Calculated properties

r2SCAN run on Mg2NiCu (P4/mmm) finished: Ni 3d orbital occupancy per atom = 9.1, Ni 3d-band center vs. E_F (occupied states) = -1.70 eV, Cu 3d orbital occupancy per atom = 9.9, Cu 3d-band center vs. E_F (occupied states) = -3.19 eV
r2SCAN run on intermetallic La₆Ir₃Ga (P2₁/m, No. 11) finished: La 5d orbital occupancy per atom = 2.1, La 5d-band center vs. E_F (occupied states) = -2.20 eV, La 4f orbital occupancy per atom = 0.2, La 4f-band center vs. E_F (occupied states) = -2.14 eV, Ir 5d orbital occupancy per atom = 8.0, Ir 5d-band center vs. E_F (occupied states) = -2.70 eV
r2SCAN run on lanthanum yttrium manganese silicide (LaYMn₂Si₄) (Pm, No. 6) finished: La 5d orbital occupancy per atom = 2.4, La 5d-band center vs. E_F (occupied states) = -2.68 eV, La 4f orbital occupancy per atom = 0.2, La 4f-band center vs. E_F (occupied states) = -1.86 eV, Y 4d orbital occupancy per atom = 2.2, Y 4d-band center vs. E_F (occupied states) = -2.61 eV
r2SCAN run on intermetallic Ba₂Au₂In (P4/mbm, No. 127) finished: Ba 5p orbital occupancy per atom = 6.0, Ba 5p-band center vs. E_F (occupied states) = -13.94 eV, Au 5d orbital occupancy per atom = 9.8, Au 5d-band center vs. E_F (occupied states) = -4.54 eV, In 5s orbital occupancy per atom = 1.7, In 5s-band center vs. E_F (occupied states) = -4.95 eV